monoclinic Cu8Fe2O21P4 [C2/m] / r2SCAN+U / main component V_zz of the EFG tensor at Fe -5.72 ×10²¹ V/m² / asymmetry parameter of the electric field gradient at Fe 0.93
MgHf3Ru2 [P4/mmm] / r2SCAN meta-GGA / density of states at the Fermi energy including spin-orbit interaction 0.20 per eV per atom / cohesive energy E_c including the spin-orbit interaction 5.82 eV per atom
tetragonal Sb2O2BrCl [P4mm] / r2SCAN+rVV10 / mean atomic volume 18.7 Å³ per atom
tetragonal Al8Fe4Mg [I4/mmm] / r2SCAN meta-GGA / logarithmic derivative of the magnetic moment with respect to volume 1.82 / modulus of hydrostatic compression 104 GPa
orthorhombic CdMgTe2 [Pmc2_1] / r2SCAN meta-GGA / lowest optical phonon frequency at Γ (imaginary shown as negative) 29.58 1/cm / lattice thermal conductivity at 300 K, averaged over x, y and z 4.963 W/(m K) / κ_l,avg (300 K, no isotope scattering) 5.080 W/(m K)
orthorhombic-II HfO2, hydrogen in an interstitial position (H_{i}), growth conditions most conducive to defect formation / r2SCAN with HSE06 band edges / energy of formation for net charge +1 with the electron chemical potential at the VBM -1.04 eV / energy of formation for net charge 0 with the electron chemical potential at the VBM 3.50 eV / energy of formation for net charge -1 with the electron chemical potential at the VBM 6.67 eV
Ti2CrAg [P4/mmm] / revTPSS / mean density of states in a window of roughly ±0.2 eV centred on E_F 0.909 states/eV per atom / ⟨v_F⟩ 3.023 10⁵ m/s
tetragonal Sn2Mg2Ba [P4/nmm], hole transport / HSE06+SOC / thermopower at 300 K for a doping level of 1e+21 cm⁻³ -21 uV/K
Ca2ZnN2 (001) on a Bi2Se3 (0001) substrate / r2SCAN+rVV10 / W_sep 0.69 J/m^2 / shortest distance across the interface 3.03 Å
monoclinic UKO3I [P2_1/m] / r2SCAN meta-GGA / hole mass along the b-axis 1.0 mₑ / hole effective mass at 24 degrees from the direction perpendicular to the bc plane 1.5 mₑ / effective mass of holes at an angle of 9° to [10−1] 4.3 mₑ
monoclinic TcLa2LiO6 [P2_1/c] / r2SCAN meta-GGA / μ_Tc 1.06 μB
orthorhombic Ti4HfN5 [Immm] / rev-vdW-DF2 / mean density of states in a window of roughly ±0.2 eV centred on E_F 0.417 states/eV per atom
orthorhombic ZrAgKSe3 [Cmcm] / r2SCAN+rVV10 / K 3p electron count per atom (filled states) 6.0 / centroid of the occupied K 3p PDOS (E_VBM = 0) -14.17 eV / Ag 4d electron count per atom (filled states) 9.7 / centroid of the occupied Ag 4d PDOS (E_VBM = 0) -4.55 eV / Zr 4d electron count per atom (filled states) 2.7 / Se 4p electron count per atom (filled states) 4.8
triclinic GeAt4O12 [P-1], oxygen self-interstitial (O_{i}) / HSE06 hybrid DFT / (1+/0) level relative to the valence band maximum 1.03 eV / (1+/0) level's depth below the conduction band minimum 2.27 eV / (0/2−) level relative to the valence band maximum 1.76 eV / (0/2−) level's depth below the conduction band minimum 1.55 eV
tetragonal AuAgFr2Cl6 [I4/mmm] / PET-MAD-S 1.6 (machine-learned potential) / formation energy from the elements -1.37 eV per atom
Bi3BO6 [Pnma] / r2SCAN meta-GGA / CBM effective mass 1.10 mₑ
Ba2MnZn2P2O2 [I4/mmm] / r2SCAN meta-GGA / mean density of states in a window of roughly ±0.2 eV centred on E_F 0.061 states/eV per atom / degree of spin polarisation around E_F 35.56 % / maximum local spin moment 4.132 μB
cubic AuPdCa2 [Fm-3m], +1% biaxial strain parallel to (110) / SOGGA / computed E_g 0.00 eV
monoclinic Ag2Ba2S3 [C2/m] / r2SCAN+rVV10 / electron effective mass m_n* (density of states) 0.36 mₑ / electron effective density of states (Nc) at 300 K 5.3e+18 cm⁻³ / energy distance from the lowest conduction band to the next 0.65 eV / effective mass of a hole (m*_h) 0.86 mₑ / DOS effective mass m*_DOS (holes) 1.7 mₑ / VB effective density of states at 300 K 5.5e+19 cm⁻³
trigonal SnPAsO6 [P312], lattice fixed to that of SnVAsO6 / HSE06 hybrid DFT (remark: doubtful) / computed E_g 1.00 eV
tetragonal Co8Si [I4/mmm] / r2SCAN meta-GGA / DOS(E_F) 0.65 per eV per atom
monoclinic BiLuBa2O6 [C2/m] / HSE06 hybrid DFT / minimum nearest-neighbour distance for Bi 2.088 Å
monoclinic AgGeNbO5 [C2/c], mobile electrons / r2SCAN+SOC / maximum PF/τ at 300 K 9.6 ×10¹⁰ W/(m K² s) / maximum PF/τ at 600 K 26 ×10¹⁰ W/(m K² s) / maximum PF/τ at 900 K 40 ×10¹⁰ W/(m K² s)
triclinic KNiSe2O8 [P-1] / r2SCAN+U / stiffness coefficient c11 90.1 GPa / stiffness coefficient c12 31.2 GPa / stiffness coefficient c13 17.9 GPa / stiffness coefficient c22 99.4 GPa / stiffness coefficient c23 19.4 GPa / stiffness coefficient c33 43.5 GPa
half-Heusler PtHfGe, under an applied pressure of 10 GPa / r2SCAN meta-GGA / computed minimum direct band gap 2.093 eV
Nd3UO6Cl3 [P63/m] / r2SCAN meta-GGA / electron Fröhlich parameter α_e 6.05 / Fröhlich coupling constant α for holes 3.18 / E_b (hole polaron) 153 meV / h⁺ polaron eff. mass 2.3 mₑ / average LO phonon energy 46 meV
orthorhombic RhErSi [Pnma] / r2SCAN meta-GGA / mean net atomic charge of Er from Bader analysis 1.59 e / mean net atomic charge of Rh from Bader analysis -1.26 e / mean net atomic charge of Si from Bader analysis -0.33 e
Ag3Zn2Ga [P-3m1] / G₀W₀@r2SCAN / inelastic lifetime τ of 2 eV electrons in the G0W0 approximation 18.6 fs / electron IMFP at 2 eV (G0W0) 19.9 nm / electron IMFP at 5 eV (G0W0) 4.3 nm / G0W0 quasiparticle lifetime of holes 2 eV below the Fermi level 13.9 fs / inelastic mean free path (IMFP) of 2 eV holes from G₀W₀ 14.8 nm
(110)-oriented orthorhombic IrTi3O surface [Cmcm] / r2SCAN meta-GGA / surface energy σ 2.22 J/m^2
W2MoTe2Se4 [P-6m2], Te vacancy, in the growth that favours it most / r2SCAN+rVV10 with HSE06 band edges / energy of formation for net charge 0 with the electron chemical potential at the VBM 1.57 eV / energy of formation for net charge -1 with the electron chemical potential at the VBM 2.82 eV / energy of formation for net charge -2 with the electron chemical potential at the VBM 3.99 eV
rhombohedral MnTe6O13 [R-3] / r2SCAN+U / stiffness coefficient c11 97.6 GPa / stiffness coefficient c12 20.2 GPa / stiffness coefficient c13 12.8 GPa / stiffness coefficient c33 92.9 GPa / stiffness coefficient c44 22.2 GPa / stiffness coefficient c14 0.0 GPa
rhombohedral HfMgO3 [R-3] / RPA@r2SCAN / formation energy from the elements -3.43 eV per atom